According to HSE06, a vacancy–Ga defect pair (V_O–Ga_Sn) in rutile stannic oxide [P4_2/mnm, no. 136] has a net spin moment at charge +2 of 1 μB and a net spin moment at charge +1 of 0 μB.

At the r²SCAN level, Fe2Rh intermetallic [Cmmm, no. 65] shows an optical absorption per unit volume of a small spherical particle in water between 400 and 700 nm of 11 μm²/μm³ and an optical absorption per unit volume of a small spherical particle in water between 700 and 1350 nm of 4.7 μm²/μm³.

At the r²SCAN level, Rb2SrCr2O8 (rubidium strontium chromium oxide) [R-3m, no. 166] shows a first-neighbor distance r(Cr–O) of 1.62 Å, a first-neighbor distance r(Sr–O) of 2.61 Å and a first-neighbor distance r(Rb–O) of 2.75 Å.

According to r2SCAN+rVV10, C2H2CdIN3S [Pbcn] has an electron band mass of 4.50 m0.

According to r²SCAN, HfZrZn2 intermetallic [P4/mmm, no. 123] has a R at λ = 450 nm of 56 %, a R at λ = 550 nm of 57 %, a R at λ = 633 nm of 55 % and a R at λ = 650 nm of 54 %.

At the HSEsol level, Tl23CuMg4Cl32 [Cmmm] shows a magnetic moment per atom of 0.00 Bohr magnetons per atom.

At the r²SCAN level, YHfRu2 intermetallic [P4/mmm, no. 123] shows an E_form of -0.60 eV/atom.

When Ag on SnO2 is measured, the Schottky barrier for electrons is 0.65 eV (298 K, photoresponse). At the r2SCAN+rVV10 with HSE06 band edges level, Ag(111)/SnO2(110) (rutile structure) shows a Schottky barrier height for electrons of -0.344 eV.

As measured, NiCo2O4 (spinel, Fd-3m) has a density of 6.015 g/cm³ (X-ray density). According to r2SCAN+U, inverse spinel nickel cobaltite [P4_122, no. 91] has a mass density of 5.90 g/cm³.

At the r2SCAN+rVV10 shifted to the HSE06 gap level, K3PaSn2S6 (potassium protactinium tin sulfide) [C2/m, no. 12] shows a refractive index n for 589 nm light polarised normal to (001) of 2.37, a refractive index nb at 589 nm of 2.83 and an a-axis refractive index at 589 nm of 2.83.

According to HSE06, W on the Nb site (W_Nb) in cation-ordered rock-salt lithium orthoniobate has a ZPL position for hole capture by a center of charge 0 of 4.33 eV, a reorganization energy for hole capture by the q = 0 defect of 1.22 eV, a mean phonon energy of the q → q + 1 hole-capture transition with q = 0 of 83 meV, a S (Huang–Rhys, lower bound) for h⁺ capture at q = 0 of 14.6, a classical barrier for nonradiative hole capture in charge state 0 of 1.98 eV and an emission maximum assuming radiative hole capture by a center of charge 0 of 3.11 eV.

According to r2SCAN+rVV10, HgF2(110) (Fm-3m) covered by LaGaO3(100) (Pnma) has an interface separation energy of 1.96 J m-2 and a shortest nearest-neighbor distance across the interface of 1.98 Å.

At the r2SCAN+rVV10 level, PuNBr [P4/nmm, no. 129] shows an E_hull of 0.0 meV atom⁻¹, a cohesive energy per atom of 5.09 eV/atom, a mass density of 9.33 g/cm³ and a DFT+SOC formation energy of -1.793 eV/atom.

According to r2SCAN+rVV10, Sr2TiO4(001) (I4/mmm) covered by ThTe(100) (Pm-3m) has a shortest nearest-neighbor distance across the interface of 2.20 Å and an interfacial dipole of 2.85 eV.

According to r2SCAN+rVV10, Ta(110) on NaTaO3(120) (orthorhombic perovskite structure) (remark: this method failed a lab check: a work of adhesion's change between two substrates) has a work of interfacial separation per unit area of 1.97 J m-2, a work of adhesion Wad (at most 2γ_metal) of 1.97 J m-2 and a contact angle of 108 °.

At the r2SCAN+rVV10 level, C16H20O3S [Cc] shows an E_form of -0.22 eV/atom.

According to HSE06+D3, CuGaP2Se6 [P-31c] has a calculated min. direct gap of 1.367 eV.

According to r2SCAN+rVV10, K2S(110) (Fm-3m) covered by ThSe(100) (Fm-3m) has a shortest nearest-neighbor distance across the interface of 2.93 Å and an interfacial dipole of 1.37 eV.

At the HSE06 level, tetragonal platinum monosulfide (101) (terminated by S over 2 Pt, from the bulk band edges) shows a surface electron affinity of 4.64 eV.

According to r²SCAN, Sc2Cu2Zn15 intermetallic [R-3m, no. 166] has a ρλ along the worst axis of 18.3 ×10⁻¹⁶ Ω m².

According to r²SCAN, InGa3N4 [Cm] has an elastic tensor component C46 of -5.2 GPa.

According to HSE06, La on the Y site (La_Y) (next to 3 Ca, 12 Mg and 1 Y) in CaMg8Y3 intermetallic [P3m1, no. 156] (1/9 substitution) has a density of states within about 0.4 eV of the Fermi energy of 0.726 states/eV per atom.

At the r²SCAN level, CaPt2In3 [Pn-3m] shows an imaginary part of the dielectric constant due to interband transitions at 3 eV of 9.4 and an imaginary part of the dielectric constant due to interband transitions at 5 eV of 4.3.

At the GGA-PBEsol level, Y4AsP2Se [P2/m, no. 10] (biaxial ε∥ = -0.75%, (001) plane) shows a lowest optical phonon frequency at Γ (imaginary shown as negative) of 102.3 1/cm.

At the rVV10 level, C6H16Al2Cl4N2 [P-1, no. 2] (+1% [010] uniaxial strain) shows a calculated VBM–CBM gap of 5.23 eV.

At the GGA-PBEsol level, La2Pd2In [P4/mbm] shows a minimum eigenvalue of the electron-phonon resistivity tensor ρe-ph at 300 K of 47.73 μΩ·cm, a ρ_max/ρ_min over crystal directions of 1.18, a Ziman resistivity ρe-ph at T = 77 K of 11.36 μΩ·cm, a temperature coefficient of the phonon-limited resistivity at 300 K of 0.343 % per K, an electron momentum relaxation time at 300 K (Drude model) of 8.3 fs and a PBEsol plasma energy of 3.33 eV.

At the r2SCAN+rVV10 level, the (010) surface of KCaBr3 [Pnma] (ending in half a plane of KBr over Br, from the bulk band edges) shows a surface electron affinity of 1.41 eV.

At the OFR2 level, the neutral Zr vacancy (V_Zr) (17-fold site) in Zr5Sn3S (zirconium tin sulfide) [P6_3/mcm, no. 193] (supercell size: 36 atoms) shows a density of states within about 0.4 eV of the Fermi energy of 0.511 states/eV per atom.

At the r2SCAN+rVV10 with HSE06 band edges level, an Ag5SbS4(110) (Cmc2_1)/Bi2Te2Se(0001) (R-3m) stack shows a hole barrier from Ag5SbS4 into Bi2Te2Se of -0.562 eV and an electron barrier from Bi2Te2Se into Ag5SbS4 of 0.621 eV.

At the r2SCAN+D3(BJ)-ATM level, In2GaAl2P5 (indium gallium aluminum phosphide) [R3m, no. 160] shows a mean atomic volume of 22.3 A^3/atom.

At the r2SCAN+rVV10 level, amorphous In55Zn39Ga6 oxide (remark: a learned potential made the glass) shows a ⟨Z*⟩ of Ga of 2.80 e, a ⟨Z*⟩ of In of 3.20 e, a ⟨Z*⟩ of O of -2.11 e and a ⟨Z*⟩ of Zn of 2.13 e.

According to r²SCAN, Sr2ErMoO6 (strontium erbium molybdenum oxide) [P2_1/c, no. 14] has a mass density of 6.48 g/cm³ and a decomposition energy ΔEd (compound minus competing phases) of -1 meV atom⁻¹.